CoNiCu6 [Cmmm] by PET-OMat-S (machine-learned potential) → unit-cell volume (Z = 2) 185.2 Å³, volume per atom 11.58 Å³
ZrTiWO7 [P21/c] by r²SCAN+rVV10 → unit-cell volume 459.2 Å³, number of atoms in the cell 40, volume per atom 11.48 Å³
NbAu [P4/mmm] by r²SCAN+rVV10 → unit-cell volume 34.39 Å³, number of formula units Z 1
YHf3C4 [Pm-3m] by r2SCAN → unit-cell volume (8 atoms) 106.0 Å³
NbRe3S4Se4 [Pm] by PBE+D3(BJ) → unit-cell volume 224.0 Å³, number of formula units Z 1
Sc4InGaN2 [P-6m2] by r2SCAN → unit-cell volume 131.5 Å³, number of atoms in the cell 8, volume per atom 16.43 Å³
BeAlF5 [Pnma] by r2SCAN → unit-cell volume (28 atoms) 301.0 Å³
Al3GaSb4 [P-43m] by PBE+D4 → unit-cell volume 233.1 Å³, number of formula units Z 1
Sn3O4 (tritin tetroxide) [P21/c] by r²SCAN+rVV10 → unit-cell volume (Z = 4) 448.8 Å³
C2H9N4Se4P [Cc] by rVV10 → unit-cell volume 1137 Å³, number of atoms in the cell 80
MgCdTi2N4 [Pc] by HSE06 → unit-cell volume 209.2 Å³, number of formula units Z 2
Sc2Al [P-62m] by r2SCAN → unit-cell volume (9 atoms) 195.9 Å³